Calculated properties

PBEsol+DMFT at 600 K with J = 0 eV and a fixed double counting run on NiRh2S4 (space group C2/m), j: 0.0, double counting: fixed, bands: pbesol, kelvin: 600 finished: smaller of the magnetic-ion shares of the valence and conduction band edge states in DMFT, taken as 0 when no gap exists or a wide band sets it = 0.00 %
r2SCAN+DMFT at 600 K with a fixed double counting run on La2RuN3 (space group Immm), double counting: fixed, bands: r2scan, kelvin: 600 finished: smaller of the magnetic-ion shares of the valence and conduction band edge states in DMFT, taken as 0 when no gap exists or a wide band sets it = 0.00 %
r2SCAN+DMFT at 600 K with a fixed double counting run on ThCr2Si2-type KNi2Se2, double counting: fixed, kelvin: 600 finished: smaller of the magnetic-ion shares of the valence and conduction band edge states in DMFT, taken as 0 when no gap exists or a wide band sets it = 0.00 %
r2SCAN+DMFT at 600 K with a fixed double counting run on Y3Ni6Zn5 (space group Immm) finished: smaller of the magnetic-ion shares of the valence and conduction band edge states in DMFT, taken as 0 when no gap exists or a wide band sets it = 0.00 %
PBEsol+DMFT at 600 K with a fixed double counting run on Fe4Pd (space group I4/mmm), double counting: fixed, bands: pbesol, kelvin: 600 finished: smaller of the magnetic-ion shares of the valence and conduction band edge states in DMFT, taken as 0 when no gap exists or a wide band sets it = 0.00 %, mean persistent Fe moment (DMFT) = 2.20 μ_B
r2SCAN+DMFT at 600 K with a fixed double counting run on Cs3PdPb4 (space group Pmmn) finished: smaller of the magnetic-ion shares of the valence and conduction band edge states in DMFT, taken as 0 when no gap exists or a wide band sets it = 0.00 %
r2SCAN+DMFT at 600 K with a fixed double counting run on Mn3B (space group Cmcm), double counting: fixed, bands: r2scan, kelvin: 600 finished: smaller of the magnetic-ion shares of the valence and conduction band edge states in DMFT, taken as 0 when no gap exists or a wide band sets it = 0.00 %
PBEsol+DMFT at 600 K with a fixed double counting run on Fe17Ni12 (space group I-43m) finished: smaller of the magnetic-ion shares of the valence and conduction band edge states in DMFT, taken as 0 when no gap exists or a wide band sets it = 0.00 %
PBEsol+DMFT at 600 K with U = 8 eV and a fixed double counting run on Cr2GaC (space group P63/mmc), u: 8.0, double counting: fixed, bands: pbesol, kelvin: 600 finished: smaller of the magnetic-ion shares of the valence and conduction band edge states in DMFT, taken as 0 when no gap exists or a wide band sets it = 0.00 %
r2SCAN+DMFT at 600 K with a fixed double counting run on Hf3Nb2Fe5Sb5 (space group Imm2), double counting: fixed, bands: r2scan, kelvin: 600 finished: smaller of the magnetic-ion shares of the valence and conduction band edge states in DMFT, taken as 0 when no gap exists or a wide band sets it = 0.00 %
r2SCAN+DMFT at 300 K with a fixed double counting run on MnFeAs (space group P-62m), double counting: fixed, bands: r2scan, kelvin: 300 finished: smaller of the magnetic-ion shares of the valence and conduction band edge states in DMFT, taken as 0 when no gap exists or a wide band sets it = 0.00 %
r2SCAN+DMFT at 600 K with J = 1 eV and a fixed double counting run on CoNi5 (space group P-62m), j: 1.0, double counting: fixed, bands: r2scan, kelvin: 600 finished: smaller of the magnetic-ion shares of the valence and conduction band edge states in DMFT, taken as 0 when no gap exists or a wide band sets it = 0.00 %
PBEsol+DMFT at 1000 K run on MgMnF6 (space group R-3), double counting: following, bands: pbesol, kelvin: 1000 finished: smaller of the magnetic-ion shares of the valence and conduction band edge states in DMFT, taken as 0 when no gap exists or a wide band sets it = 76 %
PBEsol+DMFT at 600 K with a fixed double counting run on Co2ZnB (space group P-6m2), double counting: fixed, bands: pbesol, kelvin: 600 finished: smaller of the magnetic-ion shares of the valence and conduction band edge states in DMFT, taken as 0 when no gap exists or a wide band sets it = 0.00 %
PBEsol+DMFT at 600 K run on manganese aluminum oxide spinel (space group Fd-3m) finished: smaller of the magnetic-ion shares of the valence and conduction band edge states in DMFT, taken as 0 when no gap exists or a wide band sets it = 0.00 %
r2SCAN+DMFT at 600 K with a fixed double counting run on Cr4AlGeC2 (space group P-6m2), double counting: fixed, bands: r2scan, kelvin: 600 finished: smaller of the magnetic-ion shares of the valence and conduction band edge states in DMFT, taken as 0 when no gap exists or a wide band sets it = 0.00 %
r2SCAN+DMFT at 600 K run on Ba2NbMoO6 (space group Fm-3m), double counting: following, kelvin: 600 finished: smaller of the magnetic-ion shares of the valence and conduction band edge states in DMFT, taken as 0 when no gap exists or a wide band sets it = 69 %
r2SCAN+DMFT at 600 K with a fixed double counting run on MnCoB (space group Pmma), double counting: fixed, bands: r2scan, kelvin: 600 finished: smaller of the magnetic-ion shares of the valence and conduction band edge states in DMFT, taken as 0 when no gap exists or a wide band sets it = 0.00 %
PBEsol+DMFT at 600 K with a fixed double counting run on V4Fe3Si (space group Fmm2), double counting: fixed, bands: pbesol, kelvin: 600 finished: smaller of the magnetic-ion shares of the valence and conduction band edge states in DMFT, taken as 0 when no gap exists or a wide band sets it = 0.00 %
r2SCAN+DMFT at 600 K with J = 0.7 eV and a fixed double counting run on Cr3S4-type tricobalt tetraselenide, j: 0.7, double counting: fixed, bands: r2scan, kelvin: 600 finished: smaller of the magnetic-ion shares of the valence and conduction band edge states in DMFT, taken as 0 when no gap exists or a wide band sets it = 0.00 %
PBEsol+DMFT at 600 K with a fixed double counting run on Mn3Al4Si2 (space group C2) finished: smaller of the magnetic-ion shares of the valence and conduction band edge states in DMFT, taken as 0 when no gap exists or a wide band sets it = 0.00 %
r2SCAN+DMFT at 600 K with a fixed double counting run on Sc5Co (space group Cmcm), double counting: fixed, bands: r2scan, kelvin: 600 finished: smaller of the magnetic-ion shares of the valence and conduction band edge states in DMFT, taken as 0 when no gap exists or a wide band sets it = 0.00 %
r2SCAN+DMFT at 600 K with a fixed double counting run on ErCoIn5 (space group P4/mmm) (remark: 4f levels left out) finished: smaller of the magnetic-ion shares of the valence and conduction band edge states in DMFT, taken as 0 when no gap exists or a wide band sets it = 0.00 %
r2SCAN+DMFT at 600 K run on SrCu3Mn4O12 (space group Im-3) finished: smaller of the magnetic-ion shares of the valence and conduction band edge states in DMFT, taken as 0 when no gap exists or a wide band sets it = 14 %
PBEsol+DMFT at 600 K run on MgV2S3 (space group R-3c), double counting: following, bands: pbesol, kelvin: 600 finished: smaller of the magnetic-ion shares of the valence and conduction band edge states in DMFT, taken as 0 when no gap exists or a wide band sets it = 83 %
r2SCAN+DMFT at 600 K with a fixed double counting run on Fe3Pd4Au (space group P4/mmm), double counting: fixed, bands: r2scan, kelvin: 600 finished: smaller of the magnetic-ion shares of the valence and conduction band edge states in DMFT, taken as 0 when no gap exists or a wide band sets it = 0.00 %, mean persistent Fe moment (DMFT) = 2.82 μ_B
PBEsol+DMFT at 600 K with a fixed double counting run on LiFe3Ni3SiP3 (space group Amm2) finished: smaller of the magnetic-ion shares of the valence and conduction band edge states in DMFT, taken as 0 when no gap exists or a wide band sets it = 0.00 %
r2SCAN+DMFT at 600 K with a fixed double counting run on YFe2Ge2 (space group I4/mmm), double counting: fixed, bands: r2scan, kelvin: 600 finished: smaller of the magnetic-ion shares of the valence and conduction band edge states in DMFT, taken as 0 when no gap exists or a wide band sets it = 0.00 %
PBEsol+DMFT at 600 K with a fixed double counting run on manganese gallium nitride (space group Pm-3m) finished: smaller of the magnetic-ion shares of the valence and conduction band edge states in DMFT, taken as 0 when no gap exists or a wide band sets it = 0.00 %, mean persistent Mn moment (DMFT) = 2.95 μ_B
r2SCAN+DMFT at 600 K with a fixed double counting run on Ni2Pd11Sn3 (space group P4/mmm), double counting: fixed, bands: r2scan, kelvin: 600 finished: smaller of the magnetic-ion shares of the valence and conduction band edge states in DMFT, taken as 0 when no gap exists or a wide band sets it = 0.00 %
r2SCAN+DMFT at 600 K with a fixed double counting run on ThFe4Ni8 (space group I4/mmm), double counting: fixed, kelvin: 600 finished: smaller of the magnetic-ion shares of the valence and conduction band edge states in DMFT, taken as 0 when no gap exists or a wide band sets it = 0.00 %
PBEsol+DMFT at 600 K run on Ti3ON3 (space group Cmcm), double counting: following, bands: pbesol, kelvin: 600 finished: smaller of the magnetic-ion shares of the valence and conduction band edge states in DMFT, taken as 0 when no gap exists or a wide band sets it = 0.00 %